| formula | symmetry | theory | result |
|---|---|---|---|
| Rb2CaO2 | Ibam | DFT (r2SCAN) | cell volume V 442.8 Å³; number of atoms in the cell 20 |
| PbIn₂I₄ | C2/m, No. 12 | DFT (PBEsol) | volume of the unit cell 616.5 Å³; number of atoms in the cell 14 |
| ReMoS₄ | P2₁/m, No. 11 | rev-vdW-DF2 | volume of the conventional unit cell 217.5 Å³; number of formula units Z 2; volume per atom 18.13 Å³ |
| Bi₂Al₉CaSb₇Te | R3m, No. 160 | DFT (r2SCAN) | unit cell volume (hexagonal axes, Z = 3) 1822 Å³; volume per atom 30.36 Å³ |
| SiGe₂ | Imm2, No. 44 | GFN1-xTB (tight binding) | volume of the conventional unit cell (Z = 4) 282.3 Å³ |
| Nb₄B₂SnO | P6̄m2, No. 187 | SOGGA | volume of the conventional unit cell (8 atoms) 110.0 Å³ |
| Fe4CoNi3 | P4/mmm | DFT (r2SCAN) | unit cell volume 89.74 Å³; number of formula units Z 1 |
| MgMnIn4Se7S | Cm | PET-OMat-S (machine-learned potential) | unit cell volume 731.3 Å³; number of formula units Z 2 |
| Li2ZnSnO4 | I-4 | r2SCAN+rVV10 | unit cell volume (16 atoms) 186.2 Å³ |
| Sc₄AsSbBi₂ | P2/m, No. 10 | PET-MAD-S 1.6 (machine-learned potential) | unit-cell volume 199.9 Å³; number of formula units Z 1 |
| Na₃K₅O₄ | Imm2, No. 44 | DFT (PBEsol) | conventional cell volume 519.2 Å³; number of formula units Z 2; volume per atom 21.63 Å³ |
| B₆NP₅ | Pmm2, No. 25 | DFT (r2SCAN) | cell volume V (12 atoms) 128.1 Å³; volume per atom 10.68 Å³ |
| PdAu2 | I4/mmm | DFT (PBE) | volume of the unit cell 103.2 Å³; number of atoms in the cell 6; volume per atom 17.20 Å³ |
| Mg₂SSe | P4̄m2, No. 115 | PET-MAD-S 1.6 (machine-learned potential) | unit cell volume 97.96 Å³; number of formula units Z 1; volume per atom 24.49 Å³ |
| WGeSi | I4mm, No. 107 | RPBE | unit cell volume (Z = 2) 88.73 Å³; volume per atom 14.79 Å³ |
| Ta3W | Immm | TM | conventional cell volume (8 atoms) 138.7 Å³ |
| SnTiMg₂O₆ | R3, No. 146 | DFT (PBE) | unit-cell volume (hexagonal axes, Z = 3) 333.4 Å³ |
| hafnium triselenide (HfSe₃) | P2₁/m, No. 11 | HSE06+D3 | unit cell volume 178.1 Å³; number of atoms in the cell 8 |
| InPd₄Li | F4̄3m, No. 216 | PET-MAD-S 1.6 (machine-learned potential) | volume of the conventional unit cell 405.7 Å³; number of atoms in the cell 24; volume per atom 16.90 Å³ |
| Pb₃Sn₃C₄Ge₂ | Cm, No. 8 | DFT (LDA) | cell volume 468.7 Å³; number of formula units Z 2 |
| Cd₂Pd | P4/mmm, No. 123 | DFT (r2SCAN) | unit cell volume 64.65 Å³; number of formula units Z 1 |
| NaAu2 | P6/mmm | PET-MAD-S 1.6 (machine-learned potential) | unit cell volume 57.46 Å³; number of atoms in the cell 3 |
| PbGe₃O₈ | Immm, No. 71 | DFT (PBE) | cell volume V (24 atoms) 262.9 Å³; volume per atom 10.95 Å³ |
| In₂Au₃Pd₄ | C2/m, No. 12 | DFT (r2SCAN) | unit-cell volume 302.7 Å³; number of formula units Z 2 |
| Ag₆Pt₅ | C2/m, No. 12 | DFT (r2SCAN) | unit cell volume 357.5 Å³; number of formula units Z 2; volume per atom 16.25 Å³ |
| Mg₂PbSSe₂ | P3̄m1, No. 164 | DFT (PBE) | volume of the conventional unit cell 136.7 Å³; number of atoms in the cell 6 |
| TiCdSO₆ | P312, No. 149 | DFT (r2SCAN) | volume of the conventional unit cell 97.24 Å³; number of atoms in the cell 9; volume per atom 10.80 Å³ |
| VHfO₄ | P2₁/c, No. 14 | DFT (PBE) | conventional cell volume 136.3 Å³; number of atoms in the cell 12 |
| AlIn₂N₂As | P3m1, No. 156 | DFT (PBEsol) | cell volume 208.5 Å³; number of formula units Z 2 |
| IrZr | Pm3̄m, No. 221 | SevenNet-0 (machine-learned potential) | cell volume V 36.49 Å³; number of formula units Z 1 |
| ordered Ga₀.₂Al₀.₈P | I4̄m2, No. 119 | DFT (PBE) | unit cell volume (20 atoms) 417.3 Å³ |
| ordered In₀.₂₅Ga₀.₇₅As | P3m1, No. 156 | PET-OMAD-S (machine-learned potential) | cell volume 192.8 Å³; number of atoms in the cell 8 |